Computed values

| Compound | Space group | System | Functional | Result | experimental value |
|---|---|---|---|---|---|
| TiNb₂Mn₃ | P4/mmm | +1% strain along the [100] axis, no transverse cell relaxation | DFT-r2SCAN | lowest optical phonon at the zone centre (negative if imaginary) 97.21 cm⁻¹ | - |
| Sr3GeO | Pm-3m | on the lattice of Ca3GeO | DFT-r2SCAN | lowest optical phonon at the zone centre (negative if imaginary) 62.70 cm⁻¹ | - |
| HfTiZnIn | P4mm | (001) biaxial strain, ε = +2.4% | PET-OMAD-S (machine-learned potential) | lowest optical phonon at the zone centre (negative if imaginary) 97.38 cm⁻¹ | - |
| strontium thiogallate (SrGa₂S₄) | I422 | - | DFT-r2SCAN | lowest optical phonon at the zone centre (negative if imaginary) 61.30 cm⁻¹; mean electronic relative permittivity 4.798; long-wavelength refractive index (mean over directions) 2.190; birefringence (extraordinary less ordinary index) 0.239 | - |
| InAl3Ga3P4Sb3 | Cm | - | DFT-HSE06 | lowest optical phonon at the zone centre (negative if imaginary) 43.19 cm⁻¹ | - |
| 4H-germanium | P6₃/mmc | (112̄0) biaxial strain, ε = +3.6% | DFT (LDA) | lowest optical phonon at the zone centre (negative if imaginary) 48.14 cm⁻¹ | - |
| NiAu₂CuSn₂ | Immm | under an applied pressure of 4 GPa | DFT-PBEsol | lowest optical phonon at the zone centre (negative if imaginary) 55.65 cm⁻¹ | - |
| In2BiSbS2 | Cm | -1% uniaxial strain along [010] | rVV10 | lowest optical phonon at the zone centre (negative if imaginary) 40.15 cm⁻¹ | - |
| In2Al2N3Sb | Pm | +3% biaxial strain in the (100) plane | DFT-PBEsol | lowest optical phonon at the zone centre (negative if imaginary) 63.23 cm⁻¹ | - |
| HfTiO4 | I41md | - | DFT-r2SCAN | lowest optical phonon at the zone centre (negative if imaginary) 56.99 cm⁻¹; mean electronic relative permittivity 5.571; long-wavelength refractive index (mean over directions) 2.360; birefringence (extraordinary less ordinary index) 0.156 | HfTiO4 (orthorhombic, Pbcn): refractive index = 2.08 (film, at 550 nm, as deposited, XPS Hf:Ti 0.48:0.52) |
| hydrogen (H) | P6₃/mmc | under an applied pressure of 1 GPa | DFT (LDA) | lowest optical phonon at the zone centre (negative if imaginary) -212.0 cm⁻¹ | - |
| hafnium monosulfide (HfS) | I4₁md | (001) biaxial strain, ε = -1% | MACE-MPA-0+D3(BJ) (machine-learned potential) | lowest optical phonon at the zone centre (negative if imaginary) 98.79 cm⁻¹ | - |
| MgZn₂SeTe₂ | P3m1 | ε_[0001] = +1.2%, uniaxial | DFT-PBEsol | lowest optical phonon at the zone centre (negative if imaginary) 37.96 cm⁻¹; mean lattice thermal conductivity at 300 K 6.088 W/(m K); lattice thermal conductivity across the c axis at 300 K 6.327 W/(m K); lattice thermal conductivity along the c axis at 300 K 5.609 W/(m K); mean lattice thermal conductivity at 300 K with a single isotope of each element 6.288 W/(m K) | - |
| Al₄NP₂Sb | P3m1 | - | DFT-PBEsol | lowest optical phonon at the zone centre (negative if imaginary) 43.77 cm⁻¹ | - |
| Li₂MgHgF₆ | R3 | +3% strain along the [0001] axis, no transverse cell relaxation | DFT-r2SCAN | lowest optical phonon at the zone centre (negative if imaginary) 98.82 cm⁻¹; mean electronic relative permittivity 2.366; long-wavelength refractive index (mean over directions) 1.538; birefringence (extraordinary less ordinary index) -0.010 | - |
| Ti₃Cu₄ | I4/mmm | ε_[001] = -1%, uniaxial | DFT-PBEsol | lowest optical phonon at the zone centre (negative if imaginary) 116.3 cm⁻¹ | - |
| Ba₂IrO₄ | I4/mmm | (110) biaxial strain, ε = -0.5% | DFT-r2SCAN | lowest optical phonon at the zone centre (negative if imaginary) 95.73 cm⁻¹ | - |
| K₄Cu₄SeS₃ | Imm2 | (010) biaxial strain, ε = +2.4% | DFT-PBEsol | lowest optical phonon at the zone centre (negative if imaginary) 57.58 cm⁻¹ | - |
| In₄AlN₂Sb₃ | R3m | fixed In₄AlN₂As₃ cell | SevenNet-l3i5 (machine-learned potential) | lowest optical phonon at the zone centre (negative if imaginary) -27.20 cm⁻¹ | - |
| BaNb₆O₁₆ | Amm2 | - | DFT-PBEsol | lowest optical phonon at the zone centre (negative if imaginary) -204.7 cm⁻¹; mean electronic relative permittivity 6.534; long-wavelength refractive index (mean over directions) 2.556 | - |
| AlMo₇ | P4/mmm | - | DFT-PBEsol | lowest optical phonon at the zone centre (negative if imaginary) 143.2 cm⁻¹ | - |
| rhombohedral aluminum carbide | - | - | DFT-r2SCAN | lowest optical phonon at the zone centre (negative if imaginary) 180.3 cm⁻¹; mean lattice thermal conductivity at 300 K 28.44 W/(m K); lattice thermal conductivity across the c axis at 300 K 28.93 W/(m K); lattice thermal conductivity along the c axis at 300 K 27.45 W/(m K); mean lattice thermal conductivity at 300 K with a single isotope of each element 28.49 W/(m K) | - |
| SrZrP₂O₈ | C2/m | - | r²SCAN+D3(BJ)-ATM | lowest optical phonon at the zone centre (negative if imaginary) -43.11 cm⁻¹; mean electronic relative permittivity 2.915; long-wavelength refractive index (mean over directions) 1.707 | - |
| Ag₂WTe₄ | I4̄2m | - | DFT (LDA) | lowest optical phonon at the zone centre (negative if imaginary) 45.30 cm⁻¹ | - |